{"formula": "tetragonal Zr2NbPt9", "sg": "P4/mmm, no. 123", "xc": "DFT (r2SCAN)", "calculated fundamental gap including spin–orbit effects [eV]": 0.00}
{"formula": "monoclinic Ge2ZrF8", "sg": "C2/m, no. 12", "case": "free-standing 2D crystal, 2 ML", "xc": "vdW-DF2", "hole effective mass (harmonic mean over directions) [m_0]": 1.753}
{"formula": "Nb2B3", "sg": "Cmcm", "xc": "DFT (r2SCAN)", "elastic shear modulus [GPa]": 222, "elastic modulus (E) [GPa]": 529}
{"formula": "orthorhombic Ba2Si", "sg": "Pnma, no. 62", "case": "at T = 600 K", "xc": "DFT (r2SCAN)", "lattice thermal conductivity along the a axis within a single 100 nm grain [W/m·K]": 0.48, "intragranular κ_lat along the b axis (grain size 100 nm) [W/m·K]": 0.51, "intragrain lattice thermal conductivity along c for a grain size of 100 nm [W/m·K]": 0.50}
{"formula": "chalcopyrite-type ZnSnSb2", "case": "Sb on the Zn site, growth conditions giving the lowest defect formation energy", "xc": "r2SCAN+rVV10 with HSE06 band edges", "remark": "further charges may be stable", "formation energy for E_F in the middle of the band gap [eV]": 1.94}
{"formula": "BaCa5Ag6", "sg": "Cmmm", "xc": "DFT (r2SCAN)", "free-carrier plasma frequency [eV]": 4.51, "rms electron group velocity at E_F [×10⁵ m/s]": 5.36, "electrical resistivity times electron MFP [×10⁻¹⁶ Ω m²]": 14.0, "minimum plasma energy ħω_p [eV]": 4.44, "highest plasma frequency ω_p in any direction [eV]": 4.58, "resistivity scaling figure of merit ρλ for the best axis [×10⁻¹⁶ Ω m²]": 13.6}
{"formula": "FrK2Ag3As2", "sg": "R-3m", "xc": "hybrid DFT (HSE06)", "calculated band gap E_g [eV]": 1.52}
{"formula": "triclinic C15H13NO5", "sg": "P1, no. 1", "xc": "r2SCAN+rVV10", "m_e* (DOS) [m_0]": 11, "effective density of states at the conduction band edge at room temperature [cm⁻³]": 9.7e+20, "energy separation to the next conduction band [eV]": 0.09, "effective mass of a hole (m*_h) [m_0]": 22, "valence band DOS mass [m_0]": 11, "N_v at room temperature [cm⁻³]": 8.9e+20}
{"formula": "triclinic Na3MgHP2O8", "sg": "P-1, no. 2", "case": "(101) surface plane, outermost layer half a plane of NaH, subsurface NaO, from the bulk band edges", "xc": "hybrid DFT (HSE06)", "surface IP [eV]": 6.75}
{"formula": "thortveitite-type Ca2As2O7", "sg": "C2/m, no. 12", "xc": "r2SCAN shifted to the HSE06 gap", "long-wavelength refractive index": 1.68, "ion-clamped dielectric constant": 2.83, "589 nm refractive index": 1.70, "birefringence Δn at long wavelengths": 0.017, "birefringence at 589 nm": 0.016, "Abbe coefficient": 54}
{"formula": "amorphous Si0.6Zr0.4O1.22N0.52 on 4H-SiC", "xc": "r2SCAN with hybrid band edges", "remark": "a learned potential made the glass; this method failed a lab check: barrier for electrons", "conduction band offset ΔE_c (positive if lower in the semiconductor) [eV]": 0.852}
{"formula": "ZrFeC", "sg": "P-62m", "xc": "DFT (r2SCAN)", "density of states at the Fermi energy [per eV per atom]": 0.36}
{"formula": "amorphous Ge28Se53S19", "xc": "r2SCAN+rVV10", "remark": "a learned potential made the glass; this method failed its lab check; its conductivities tend to be low", "thermal conductivity at 100 K from Allen-Feldman theory [W/m·K]": 0.126, "thermal conductivity at 150 K from Allen-Feldman theory [W/m·K]": 0.135, "thermal conductivity at 200 K from Allen-Feldman theory [W/m·K]": 0.140, "thermal conductivity at 250 K from Allen-Feldman theory [W/m·K]": 0.142, "thermal conductivity at 400 K from Allen-Feldman theory [W/m·K]": 0.145, "thermal conductivity at 500 K from Allen-Feldman theory [W/m·K]": 0.145}
{"formula": "trigonal Al3PBiSb", "sg": "P3m1, no. 156", "xc": "DFT-PBEsol", "elastic constant C44 [GPa]": 24.86, "Poisson's ratio ν_H in the Hill approximation": 0.284, "speed of sound (longitudinal, polycrystalline) [km s⁻¹]": 4.486, "transverse elastic wave velocity in the polycrystal [km s⁻¹]": 2.465, "Debye temperature derived from elastic moduli [K]": 273.0}
{"formula": "orthorhombic ordered ZrTa0.5Nb0.5Ge", "sg": "Immm, no. 71", "xc": "DFT (r2SCAN)", "elastic shear modulus [GPa]": 72.5, "elastic modulus (E) [GPa]": 188, "Poisson ratio": 0.30, "density ρ [g/cm³]": 8.94, "inverse volume compressibility [GPa]": 154, "A^U": 2.8}
{"formula": "tetragonal CsNaHgSe2", "sg": "I-4m2, no. 119", "xc": "vdW-DF-C09", "Debye temperature derived from elastic moduli [K]": 164.9}
{"formula": "tetragonal KAg2AsO4", "sg": "I-42m, no. 121", "xc": "r2SCAN shifted to the HSE06 gap", "calculated blueshift of the absorption onset from the bandgap [eV]": 1.09, "direct absorption edge (α = 10 μm⁻¹) [eV]": 4.46, "direct absorption coefficient at 589 nm [per μm]": 0.00, "ideal PCE at 0.5 μm absorber thickness (direct transitions only) [%]": 3.4}
{"formula": "RhPt4B3", "sg": "Cc", "xc": "DFT (r2SCAN)", "electron occupation of the 4d subshell per rhodium atom": 8.3, "Rh 4d-band center vs. E_F (occupied states) [eV]": -2.57, "electron occupation of the 5d subshell per platinum atom": 8.8, "Pt 5d-band center vs. E_F (occupied states) [eV]": -3.81, "electron occupation of the 2p subshell per boron atom": 2.4, "B 2p-band center vs. E_F (occupied states) [eV]": -5.09}
{"formula": "monoclinic CaIr2O5", "sg": "P2/m, no. 10", "xc": "DFT (r2SCAN)", "remark": "the magnetic order is undecided", "maximum on-site magnetic moment [μ_B]": 0.12, "J_s [T]": 0.00, "spin polarization ratio at the Fermi energy (absolute value) [%]": 1, "energy advantage of parallel spin alignment over the best alternative arrangement [meV per magnetic atom]": 0.0}
{"formula": "trigonal CsRb3Zn2F9", "sg": "P-3m1, no. 164", "xc": "hybrid DFT (HSE06)", "magnitude of the largest Zn magnetic moment within atomic spheres [μ_B]": 0.13}
{"formula": "rhombohedral NiSc7Cl12", "sg": "R-3, no. 148", "case": "(10-10) surface plane, outermost layer Cl, subsurface Cl, Cl, half a plane of Sc, ScCl, Cl, ScCl and NiSc, from the bulk band edges", "xc": "DFT (r2SCAN)", "surface IP [eV]": 3.81}
{"formula": "triclinic La6AsP2Te3", "sg": "P-1, no. 2", "case": "S-on-P substitution, 1 out of 8", "xc": "HSE03", "density of states within about 0.4 eV of the Fermi energy [states/eV per atom]": 0.365}
{"formula": "monoclinic C4H8N2OS", "sg": "P21/c, no. 14", "xc": "r2SCAN + spin-orbit coupling", "valence-band spin splitting Δ_v [meV]": 0.00, "α (VB spin splitting) [eV Å]": 0.00, "conduction band spin-splitting energy [meV]": 0.00, "CB spin-splitting coefficient α [eV Å]": 0.00}
{"formula": "tetragonal CO2", "sg": "P42/mnm, no. 136", "case": "relaxed from P41212", "xc": "RPA@r2SCAN", "ΔE_f [eV atom⁻¹]": -1.38}
{"formula": "amorphous HfO2 with a Mo3Ni metal gate", "xc": "DFT (r2SCAN)", "remark": "a learned potential made the glass", "work function of the metal surface exposed by separating the interface [eV]": 4.167, "work of separation W_sep without relaxation [J/m²]": 2.417}
{"formula": "hexagonal GeSb2Te4", "sg": "R-3m, no. 166", "xc": "r2SCAN+rVV10", "S11 + S12 at 0 K [1/TPa]": 12.0, "0 K compliance matrix element S13 [1/TPa]": -6.03, "0 K compliance matrix element S33 [1/TPa]": 30.8}
{"formula": "rhombohedral RbMnBr2Cl", "sg": "R-3m, no. 166", "xc": "r2SCAN+U+rVV10", "EFG tensor eigenvalue V_zz for Br [×10²¹ V/m²]": -11.4, "(V_xx − V_yy)/V_zz at the Br site": 0.30, "size of the Br NMR quadrupolar coupling C_Q [MHz]": 85.4, "Br NQR frequency ν_NQR (highest line) [MHz]": 43.4, "EFG tensor eigenvalue V_zz for Cl [×10²¹ V/m²]": 9.81, "(V_xx − V_yy)/V_zz at the Cl site": 0.03}
{"formula": "monoclinic HfAs2O7", "sg": "P21/c, no. 14", "case": "Si-on-As substitution, crystallographic site 4e at (0.28, 0.69, 0.57), synthesis conditions most favoring the defect", "xc": "r2SCAN with HSE06 band edges", "remark": "further charges may be stable", "E_form at the VBM (q = +1) [eV]": 2.23, "E_form at the VBM (q = 0) [eV]": 1.82, "E_form at the VBM (q = -1) [eV]": 3.82}
{"formula": "monoclinic InSb2S4Cl", "sg": "C2/m, no. 12", "xc": "revPBE", "remark": "it relaxed far from the starting structure", "ΔE_f [eV atom⁻¹]": -0.43}
{"formula": "cubic SrSiO3", "sg": "Pm-3m, no. 221", "case": "conduction-band electrons", "xc": "r2SCAN + spin-orbit coupling", "S (600 K, doping 1e+18 cm⁻³) [μV/K]": -444, "S (600 K, doping 1e+19 cm⁻³) [μV/K]": -251, "S (600 K, doping 1e+20 cm⁻³) [μV/K]": -91}
{"formula": "SrVF6", "sg": "P-1", "xc": "r2SCAN+U", "Pugh's ratio B/G": 2.26, "longitudinal wave velocity [km s⁻¹]": 4.35, "S-wave velocity V_S [km s⁻¹]": 2.30, "average speed of sound [km s⁻¹]": 2.57, "characteristic Debye temperature Θ [K]": 329, "κ_L,min [W/m·K]": 0.92}
{"formula": "monoclinic Ca3Zr2SnN6", "sg": "C2/m, no. 12", "case": "at T = 600 K", "xc": "DFT (r2SCAN)", "lattice contribution to the thermal conductivity [W/m·K]": 4.1, "isotopically pure lattice thermal conductivity [W/m·K]": 4.1, "phonon thermal conductivity for a grain size of 100 nm [W/m·K]": 3.2, "thermal diffusivity due to phonons [mm²/s]": 1.4, "constant-volume heat capacity [MJ/(m³ K)]": 2.94, "mode-heat-capacity-weighted average anharmonic linewidth as a percentage of frequency": 6.1}